DFT results

## ordered InP0.5As0.25Sb0.25 (P3m1)
DFT (LDA) results
lowest optical phonon at the zone centre (negative if imaginary): 30.35 cm⁻¹

## strontium palladium copper nitride Sr2PdCuN (P4/mmm)
DFT-HSE06 results
lowest optical phonon at the zone centre (negative if imaginary): 51.46 cm⁻¹

## copper zinc tin sulfide Cu2ZnSnS4 (I-42m), +2.25% uniaxial deformation along [100]
DFT-r2SCAN results
lowest optical phonon at the zone centre (negative if imaginary): 73.66 cm⁻¹

## galena (PbS) (Fm-3m), biaxially strained by -1% in the (111) plane
PET-OMAD-S (machine-learned potential) results
lowest optical phonon at the zone centre (negative if imaginary): 67.47 cm⁻¹

## delafossite CuLaO2 (R-3m), +2% uniaxial deformation along [11-20]
DFT-HSE06 results
lowest optical phonon at the zone centre (negative if imaginary): 113.0 cm⁻¹

## CaAl2S4 (R-3m)
PBEsol+D3(BJ) results
lowest optical phonon at the zone centre (negative if imaginary): 47.48 cm⁻¹

## HgMoN2 (P63mc)
DFT-r2SCAN results
lowest optical phonon at the zone centre (negative if imaginary): -75.59 cm⁻¹

## beryllium gallium aluminum telluride BeGaAlTe4 (I-4), biaxially strained by -0.8% in the (001) plane
DFT-HSE06 results
lowest optical phonon at the zone centre (negative if imaginary): 72.05 cm⁻¹

## Fr2AuScBr2Cl4 (I4/mmm)
PET-MAD-S 1.6 (machine-learned potential) results
lowest optical phonon at the zone centre (negative if imaginary): 18.63 cm⁻¹

## AlGaBP3 (Imm2)
MACE-MPA-0 (machine-learned potential) results
lowest optical phonon at the zone centre (negative if imaginary): 100.7 cm⁻¹

## BeO2 (Pa-3), +1% biaxial strain in the (001) plane
DFT-r2SCAN results
lowest optical phonon at the zone centre (negative if imaginary): 296.4 cm⁻¹
mean electronic relative permittivity: 3.517
long-wavelength refractive index (mean over directions): 1.875

## CoVO3 (Cmcm)
DFT-HSE06 results
lowest optical phonon at the zone centre (negative if imaginary): 80.40 cm⁻¹

## SrTlSCl (R3m)
DFT-PBEsol results
lowest optical phonon at the zone centre (negative if imaginary): 51.87 cm⁻¹
mean electronic relative permittivity: 4.620
mean lattice thermal conductivity at 300 K: 1.336 W/(m K)
lattice thermal conductivity across the c axis at 300 K: 1.730 W/(m K)
lattice thermal conductivity along the c axis at 300 K: 0.548 W/(m K)
mean lattice thermal conductivity at 300 K with a single isotope of each element: 1.340 W/(m K)

## B19 PdTi
DFT-r2SCAN results
lowest optical phonon at the zone centre (negative if imaginary): 80.31 cm⁻¹

## calcium lanthanum tantalum oxide Ca2LaTaO6 (C2/m), [100], [010] shear strain component = +2.25%
DFT-r2SCAN results
lowest optical phonon at the zone centre (negative if imaginary): -35.81 cm⁻¹
mean electronic relative permittivity: 4.117
long-wavelength refractive index (mean over directions): 2.029

## GaGe2Sb (I-42d)
MACE-MPA-0 (machine-learned potential) results
lowest optical phonon at the zone centre (negative if imaginary): 45.00 cm⁻¹